Calculated properties

Crystal, Space group, Case, Functional, Remark, Result, lab value
orthorhombic Tl5Si2, Pmm2, -, r2SCAN, -, density 9.40 g/cm³; energy above competing phases 30 meV/atom; cohesive energy 2.79 eV/atom; states at Fermi level 0.35 per eV per atom, -
triclinic Ag2HfIrO5, P1, -, r2SCAN, -, density 9.54 g/cm³; energy above competing phases 51 meV/atom; cohesive energy 5.30 eV/atom; states at Fermi level 0.14 per eV per atom, -
trigonal ErMg2S3, P-3m1, -, r2SCAN, -, density 4.66 g/cm³; energy above competing phases 78 meV/atom; states at Fermi level 0.19 per eV per atom, -
cubic mercury polonide, F-43m, -, r²SCAN+rVV10, -, density 8.95 g/cm³; energy above competing phases 25 meV/atom; cohesive energy 1.62 eV/atom; states at Fermi level 0.02 per eV per atom, "HgPo (halite type, Fm-3m): density 11.1 g/cm³"
Sb2OS2, C2/m, -, r²SCAN+rVV10, -, density 4.90 g/cm³, density 4.68 g/cm³ (kermesite)
triclinic Ag2HgSiSe3S, P1, -, r2SCAN, -, density 6.01 g/cm³; energy above competing phases 24 meV/atom; cohesive energy 3.03 eV/atom, -
orthorhombic Nb3C, Cmcm, -, r2SCAN, -, density 8.345 g/cm³; mean distance to the nearest neighbour 2.398 Å; lattice constant a 3.256 Å; lattice constant b 9.405 Å; lattice constant c 7.558 Å; mean distance from the Nb site to its first shell of neighbours 2.771 Å, -
Ag2Zn2SiO5, P21/c, -, r2SCAN, -, density 5.22 g/cm³; energy above competing phases 65 meV/atom; cohesive energy 4.32 eV/atom, -
monoclinic HfZr2NbSe8, P2/m, -, rev-vdW-DF2, -, density 6.248 g/cm³; mean distance to the nearest neighbour 2.655 Å; lattice constant a 6.376 Å; lattice constant b 3.675 Å; lattice constant c 12.31 Å; β of the conventional cell 90.04 °, -
orthorhombic Nb2IrPtSi2, Pmc21, superlattice with 1/1 periodicity, r2SCAN, -, density 11.64 g/cm³; mean distance to the nearest neighbour 2.486 Å; lattice constant a 3.791 Å; lattice constant b 7.336 Å; lattice constant c 6.457 Å; mean distance from Pt to its 4 nearest neighbours 2.450 Å, -
Pr2GeS, P4/mmm, -, r2SCAN, -, density 5.99 g/cm³; energy above competing phases -15 meV/atom; states at Fermi level 0.20 per eV per atom, -
rhombohedral ordered In0.5Al0.5P0.5Sb0.5, R3m, -, r2SCAN, -, density 4.456 g/cm³; mean distance to the nearest neighbour 2.539 Å; lattice constant a 4.254 Å; lattice constant c 42.01 Å; mean distance from the Al site to its 4 nearest neighbours 2.568 Å, -
monoclinic Mn2Au3Si, P21/m, -, r2SCAN, -, density 11.21 g/cm³; cohesive energy 3.76 eV/atom; states at Fermi level 0.264 per eV per atom, -
hexagonal LuLiO2, P63/mmc, -, PBEsol, -, density 6.292 g/cm³; mean distance to the nearest neighbour 1.889 Å; lattice constant a 3.369 Å; lattice constant c 11.48 Å; mean distance from the Li site to its 2 nearest neighbours 1.774 Å, -
amorphous Sn78Al22 oxide, -, -, r²SCAN+rVV10, a learned potential made the glass, density 5.982 g/cm³; Young's modulus 126.730 GPa; mean coordination of the cations 5.626; mean bond length 2.021 Å; formation energy -2.011 eV/atom, -
"Fe–Ni–B–P glass (64 at.% Fe, 18 at.% Ni, 10 at.% B and 8 at.% P)", -, -, r2SCAN, a learned potential made the glass, density 7.48 g/cm³, -
orthorhombic Hf6N, Pmma, -, r2SCAN, -, density 13.14 g/cm³; energy above competing phases 19 meV/atom; cohesive energy 6.73 eV/atom; states at Fermi level 0.44 per eV per atom, -
hexagonal SrMg5Ge3, P63/m, -, r2SCAN, -, density 3.55 g/cm³; energy above competing phases 74 meV/atom; cohesive energy 2.82 eV/atom; states at Fermi level 0.30 per eV per atom, -
hexagonal Ni18Ge7Si2, P-6m2, -, r2SCAN, -, density 8.81 g/cm³; energy above competing phases 49 meV/atom; cohesive energy 4.73 eV/atom; states at Fermi level 0.62 per eV per atom, -
amorphous Zn58Sn24Mg18 oxide, -, -, r²SCAN+rVV10, a learned potential made the glass, density 5.54 g/cm³, -
chalcopyrite BeGeP2, -, -, r²SCAN+rVV10, -, density 3.43 g/cm³; energy above competing phases -40 meV/atom; cohesive energy 4.11 eV/atom, -
cubic SrLa3Fe, Pm-3m, -, r2SCAN, -, density 5.07 g/cm³, -
orthorhombic InGaGe2O7, Imma, -, HSE06, -, density 6.698 g/cm³; mean distance to the nearest neighbour 1.910 Å; lattice constant a 6.751 Å; lattice constant b 6.751 Å; lattice constant c 9.612 Å; mean distance from In to its 2 nearest neighbours 2.189 Å, -
monoclinic SiTeSe, P21/c, -, r²SCAN+rVV10, -, density 4.27 g/cm³; energy above competing phases 22 meV/atom; cohesive energy 3.61 eV/atom, -
monoclinic InPd4BiSb2, Cc, -, r2SCAN, -, density 9.876 g/cm³; mean distance to the nearest neighbour 2.713 Å; lattice constant a 8.164 Å; lattice constant b 11.46 Å; lattice constant c 8.215 Å; β of the conventional cell 119.6 °, -
monoclinic BaCoSbO5, C2/c, -, r²SCAN+U, -, density 5.79 g/cm³, -
orthorhombic Ba2AgN, Cmcm, -, PBEsol, -, density 6.12 g/cm³; states at Fermi level 0.08 per eV per atom, -
Sr2Cu3Co2N3, Cmcm, -, r2SCAN, -, density 6.00 g/cm³; energy above competing phases 221 meV/atom; cohesive energy 4.06 eV/atom; states at Fermi level 0.55 per eV per atom, -
BiSc4Te3, I4/mmm, -, PBEsol, -, density 6.44 g/cm³; energy above competing phases 50 meV/atom; states at Fermi level 0.61 per eV per atom, -
orthorhombic Mn5Ga3, Cmmm, -, r2SCAN, -, density 7.10 g/cm³; energy above competing phases 25 meV/atom; cohesive energy 3.26 eV/atom; states at Fermi level 0.58 per eV per atom, -
Mg4FeO5, C2/m, -, r²SCAN+U, -, density 4.07 g/cm³; energy above competing phases 9 meV/atom, -
monoclinic Li3GdI3Br3, Cm, -, r²SCAN+rVV10, -, density 4.48 g/cm³; energy above competing phases 29 meV/atom; cohesive energy 3.45 eV/atom, -